When NaAgN2O6 (R-3, No. 148) is calculated with TASK, the TASK-calculated energy separation between the lowest direct gap and the fundamental gap is 0.15 eV. When RaBa3Nb2O9 (P321) is calculated with TASK, the TASK-calculated energy separation between the lowest direct gap and the fundamental gap is 0.02 eV. We ran TASK on ZnAl2Rh2O7 (R3m) and found that its TASK-calculated energy separation between the lowest direct gap and the fundamental gap is 0.20 eV.